Simulation summary

Within r2SCAN, FePd3Zn2 [P4/mmm] is found to have a plasma energy of 4.94 eV, a √⟨v_F²⟩ of 5.65 ×10⁵ m/s and a product of resistivity and mean free path of 13.0 ×10⁻¹⁶ Ω m².
Within r2SCAN, Ni3Te2 [R32] is found to have a plasma energy of 3.58 eV, a √⟨v_F²⟩ of 4.67 ×10⁵ m/s, a product of resistivity and mean free path of 18.6 ×10⁻¹⁶ Ω m², a lowest free-carrier plasma energy of 3.54 eV, an ωp,max of 3.59 eV and an electrical resistivity times electron mean free path (ρ·λ) for transport along the best axis of 18.4 ×10⁻¹⁶ Ω m².